Simulation summary

Within r2SCAN, Zr4CoPt (space group I422) is found to have an energy above the convex hull of 42 meV per atom, an atomisation energy per atom of 6.01 eV atom⁻¹, a total DOS at the Fermi energy of 1.10 per eV per atom, a γ_band of 15.60 mJ/(mol K²), a density ρ of 8.81 g/cm3 and an E_form (SOC) of -0.488 eV atom⁻¹.
Pd2Mn (space group Pnma) was studied in r2SCAN, where its energy above the convex hull equals 0.0 meV per atom, its atomisation energy per atom equals 4.26 eV atom⁻¹, its total DOS at the Fermi energy equals 0.20 per eV per atom, its γ_band equals 1.41 mJ/(mol K²) and its density ρ equals 9.98 g/cm3.